{"compound": "Rb2FeGe2O6", "space_group": "C2221", "method": "PBE+U", "remark": "another spin order may be lower", "total magnetic moment [μB per formula unit]": 4.00}
{"compound": "HgZnSe2", "space_group": "I-42d", "method": "hybrid DFT (HSE06)", "total magnetic moment [μB per formula unit]": 0.00}
{"compound": "Ba2InV3O11", "space_group": "P21/c", "method": "hybrid DFT (HSE06)", "total magnetic moment [μB per formula unit]": 0.00}
{"compound": "tetragonal lead tellurite", "method": "r²SCAN+rVV10", "total magnetic moment [μB per formula unit]": 0.00}
{"compound": "Ba2CdIn", "space_group": "Fm-3m", "method": "DFT (r2SCAN)", "total magnetic moment [μB per formula unit]": 0.00}
{"compound": "MnCrTi3(PO4)6", "space_group": "P1", "method": "r²SCAN+U", "total magnetic moment [μB per formula unit]": 7.0}
{"compound": "hexagonal Sb2Te", "space_group": "P-3m1", "method": "r²SCAN+rVV10", "total magnetic moment [μB per formula unit]": 0.00}
{"compound": "LaScPtFeZn4", "space_group": "Amm2", "method": "r²SCAN+rVV10", "remark": "another spin order may be lower", "total magnetic moment [μB per formula unit]": 2.16}
{"compound": "CoV2F9", "space_group": "C2", "method": "r²SCAN+U", "total magnetic moment [μB per formula unit]": 6.0}
{"compound": "CdMnTe2", "space_group": "Pmmm", "method": "revTPSS", "total magnetic moment [μB per formula unit]": 0.00}
{"compound": "MoGaAl4", "space_group": "C2221", "method": "DFT (r2SCAN)", "total magnetic moment [μB per formula unit]": 0.00}
{"compound": "Ba3Ga3Si", "space_group": "Imm2", "method": "DFT (r2SCAN)", "remark": "the magnetic order is undecided", "total magnetic moment [μB per formula unit]": 0.36}
{"compound": "NiRh3Ge", "space_group": "Cmcm", "method": "DFT (r2SCAN)", "total magnetic moment [μB per formula unit]": 0.00}
{"compound": "CoGa3", "space_group": "Cmcm", "method": "DFT (r2SCAN)", "total magnetic moment [μB per formula unit]": 0.00}
{"compound": "InGa2F9", "space_group": "P-3c1", "method": "DFT (r2SCAN)", "total magnetic moment [μB per formula unit]": 0.00}
{"compound": "Ag2MgSiS4", "space_group": "I-42m", "method": "DFT (r2SCAN)", "total magnetic moment [μB per formula unit]": 0.00}